According to AM05, CaLaRuCu in Amm2, No. 38 has a unit cell volume (Z = 2) of 179.9 Å³.

According to r2SCAN, CaMnCdP₂ in P3m1, No. 156 has a volume of the unit cell (Z = 1) of 105.8 Å³ and a volume per atom of 21.16 Å³.

According to PBEsol, Zr₂RhAu in P4/mmm, No. 123 has a volume of the conventional unit cell of 71.53 Å³ and a number of atoms in the cell of 4.

According to revTPSS, CaLaPdAg in F-43m has a unit cell volume of 386.3 Å³ and a number of formula units Z of 4.

According to LDA, MoB2 in P63/mmc has a unit-cell volume of 105.9 Å³, a number of formula units Z of 4 and a volume per atom of 8.821 Å³.

According to GFN1-xTB (tight binding), Al4As3P in P-43m has a cell volume (8 atoms) of 172.4 Å³ and a volume per atom of 21.55 Å³.

At the MACE-MPA-0 (machine-learned potential) level, β-brass (ZnCu) in Pm-3m shows a volume of the unit cell (Z = 1) of 26.03 Å³.

According to r2SCAN, Zr24RuW7N48 in Cm has a cell volume V of 1989 Å³ and a number of atoms in the cell of 160.

According to TM, Rb₂AgNbO₄ in I4̄2m, No. 121 has a unit-cell volume of 324.2 Å³, a number of atoms in the cell of 16 and a volume per atom of 20.26 Å³.

At the optB88-vdW level, In₄PAs₂Sb in P3m1, No. 156 shows a conventional cell volume of 246.7 Å³ and a number of formula units Z of 1.

At the r2SCAN level, KNa2LiBe2F8 in P-3 shows a cell volume of 155.8 Å³ and a number of atoms in the cell of 14.

According to PET-OMAD-S (machine-learned potential), In₄GaAlN₃As₃ in Cm, No. 8 has a conventional cell volume of 466.5 Å³ and a number of atoms in the cell of 24.

According to PET-OMAD-S+D3(BJ) (machine-learned potential), SiTeO₄ in Cmmm, No. 65 has a unit cell volume (12 atoms) of 131.8 Å³ and a volume per atom of 10.98 Å³.

According to r²SCAN+rVV10, NbZrGe2O8 in I-4m2 has a conventional cell volume of 281.6 Å³ and a number of atoms in the cell of 24.

According to r2SCAN, Rh2NiAl in P4/mmm has a conventional cell volume (Z = 1) of 50.69 Å³.

According to PBEsol, Ni8IrAl8Si2 in R-3m has a cell volume V (hexagonal axes, 57 atoms) of 695.4 Å³.

At the r2SCAN level, MgCN₂ in R3̄m, No. 166 shows a unit cell volume (hexagonal axes) of 129.6 Å³ and a number of atoms in the cell of 12.

According to r²SCAN+SOC, WMo2Ru3 in P-6m2 has a unit cell volume of 87.59 Å³ and a number of formula units Z of 1.

At the SevenNet-0 (machine-learned potential) level, Ru₃Co₂NiAl₆ in P3̄m1, No. 164 shows a volume of the unit cell of 152.4 Å³, a number of atoms in the cell of 12 and a volume per atom of 12.70 Å³.

According to PBEsol, PbSi₇C₂ in Cm, No. 8 (remark: doubtful: it relaxed to a cell whose proportions differ from the given one's by over 8%) has a unit cell volume of 345.3 Å³ and a number of formula units Z of 2.

At the PBEsol level, CuAl₂O₄ in Fd3̄m, No. 227 shows a unit-cell volume of 528.8 Å³ and a number of atoms in the cell of 56.

At the non-SCC DFTB (tight binding) level, SiC in Cm, No. 8 (remark: doubtful: it relaxed to a cell whose proportions differ from the given one's by over 8%) shows a volume of the unit cell of 193.2 Å³ and a number of atoms in the cell of 16.

According to r2SCAN, ordered Mg₀.₂₅Zn₀.₇₅O in P3m1, No. 156 has a unit cell volume (8 atoms) of 94.88 Å³ and a volume per atom of 11.86 Å³.

At the MACE-MPA-0 (machine-learned potential) level, CsZrI₃ in P6₃/mmc, No. 194 shows a unit cell volume (Z = 2) of 421.7 Å³.

At the PBEsol level, Rh₃Ir₅ in I4̄m2, No. 119 shows a unit cell volume of 221.5 Å³ and a number of formula units Z of 2.

At the PBEsol level, Ca₂AgHgAs₂ in P6̄m2, No. 187 shows a unit-cell volume (6 atoms) of 135.0 Å³.

At the r2SCAN level, Pd₁₂Te in P1̄, No. 2 shows a volume of the conventional unit cell of 402.5 Å³ and a number of atoms in the cell of 26.

At the PBE level, SrRhSi in P4/nmm, No. 129 shows a conventional cell volume of 147.8 Å³ and a number of atoms in the cell of 6.

According to r2SCAN, InTiS2 in P63/mmc has a unit cell volume of 166.0 Å³ and a number of formula units Z of 2.

According to LDA, Sc₄AsP₃ in Pm3̄m, No. 221 has a conventional cell volume of 144.3 Å³ and a number of formula units Z of 1.

According to PBEsol, TiCu₃ in Pm3̄m, No. 221 has a volume of the unit cell (4 atoms) of 51.35 Å³.

According to LDA, Ag8ReSb7Te16 in R-3m has a unit-cell volume (hexagonal axes) of 2460 Å³ and a number of formula units Z of 3.